## ordered AgIn0.5Ga0.5TeSe (C2), for T = 300 K
r2SCAN+rVV10 results
Λ_median of heat-carrying phonons: 5.6 nm
median group velocity vg of the heat carriers: 1.4 km/s
median heat-carrier lifetime: 4.6 ps